Simulation summary

According to HSE06+BSE, silicon(IV) oxide (SiO₂) [No. 33] has a lowest direct exciton binding energy of 1.417 eV and an index of refraction at 589 nm (excitons included) of 1.564. When SiO2 (α-cristobalite) is measured, the refractive index is 1.484 (single value). When SiO2 (α-quartz, P3121) is measured, the exciton binding energy is 0.6 eV (single crystal, approximate, absorption edge minus first exciton peak).

At the HSE06+BSE level, potassium hexafluorotantalate(V) (KTaF₆) [No. 225] shows a lowest direct exciton binding energy of 4.858 eV, an EX (lowest bright state) of 4.546 eV and an index of refraction at 589 nm (excitons included) of 1.396.

According to HSE06+BSE, SnAg₂Cl₆ [No. 148] has a lowest direct exciton binding energy of 0.891 eV and an EX (lowest bright state) of 2.665 eV.

According to HSE06+BSE, Rb2MgH4 [I4/mmm] has a lowest direct exciton binding energy of 0.734 eV, an EX (lowest bright state) of 4.027 eV and an index of refraction at 589 nm (excitons included) of 2.026.

According to HSE06+BSE, Al₄ScY₃O₁₂ [No. 6] has a lowest direct exciton binding energy of 0.934 eV, an EX (lowest bright state) of 5.832 eV and an index of refraction at 589 nm (excitons included) of 2.034.

At the G0W0+BSE level, RbCN [No. 9] (on the lattice of KCN) shows a lowest direct exciton binding energy of 2.556 eV, an EX (lowest bright state) of 6.162 eV and an index of refraction at 589 nm (excitons included) of 1.525.

According to HSE06+BSE, TaAl₂KO₆ [No. 148] has a lowest direct exciton binding energy of 1.378 eV, an EX (lowest bright state) of 4.934 eV and an index of refraction at 589 nm (excitons included) of 2.036.

According to HSE06+BSE, zinc fluorotitanate (ZnTiF₆) [No. 225] (+3% biaxial strain in the (001) plane) has a lowest direct exciton binding energy of 2.929 eV, an EX (lowest bright state) of 4.564 eV and an index of refraction at 589 nm (excitons included) of 1.604.

At the HSE06+BSE level, a sheet of MgCdI4 [P2/m] (1 layer) shows a lowest direct exciton binding energy of 1.062 eV and an EX (lowest bright state) of 2.737 eV.

At the HSE06+BSE level, zinc metavanadate (ZnV₂O₆) [No. 5] shows a lowest direct exciton binding energy of 1.220 eV, an EX (lowest bright state) of 3.012 eV, a lowest photon energy hν with α ≥ 10 μm⁻¹ of 3.399 eV, a reflectance at 589 nm of 14.68 % and an index of refraction at 589 nm of 2.242.

At the HSE06+BSE level, C4H8N10O8 [P-1] shows a lowest direct exciton binding energy of 2.167 eV and an EX (lowest bright state) of 2.180 eV.

At the HSE06+BSE level, TlSbF6 [C2/m] shows a lowest direct exciton binding energy of 2.431 eV, an EX (lowest bright state) of 3.564 eV and an index of refraction at 589 nm (excitons included) of 1.722.

At the HSE06+BSE level, TaLu₂LaO₇ [No. 63] (+1.5% biaxial strain in the (001) plane) (remark: doubtful) shows a lowest direct exciton binding energy of 0.626 eV.

According to HSE06+BSE, lutetium orthoarsenate (LuAsO₄) [No. 125] (remark: doubtful) has a lowest direct exciton binding energy of 0.686 eV, an EX (lowest bright state) of 4.383 eV and an index of refraction at 589 nm (excitons included) of 2.033.

According to HSE06+BSE, RbSrTlCl6 [P312] (on the lattice of CsSrTlCl6) has a lowest direct exciton binding energy of 2.148 eV and an EX (lowest bright state) of 2.234 eV.

According to G0W0+BSE, orthorhombic lanthanum yttriate [No. 62] (+2.4% biaxial strain in the (001) plane) (remark: doubtful) has a lowest direct exciton binding energy of 0.708 eV, an EX (lowest bright state) of 6.538 eV and an index of refraction at 589 nm (excitons included) of 2.020.

At the G0W0+BSE level, Sc2VAsO8 [Amm2] shows a lowest direct exciton binding energy of 1.251 eV, an EX (lowest bright state) of 4.493 eV, a reflectance at 589 nm of 11.07 % and an index of refraction at 589 nm of 1.997.

At the HSE06+BSE level, AlTaO4 [P2/c] (on the lattice of AlVO4) shows a lowest direct exciton binding energy of 0.768 eV, an EX (lowest bright state) of 5.048 eV and an index of refraction at 589 nm (excitons included) of 2.122.